KMnP4O12 (C2/m) | DFT-HSE06 | computed minimum direct band gap 3.62 eV
Cs2Na2NpS4 (C2/m) | DFT-HSE06 | computed minimum direct band gap 2.78 eV
C18H18ClNOS (P-1) | DFT-HSE06 | computed minimum direct band gap 3.15 eV | computed band-gap energy (incl. SOC) 3.15 eV
Sr3(SH)4S (P-3m1) | r2SCAN+rVV10 | computed minimum direct band gap 3.84 eV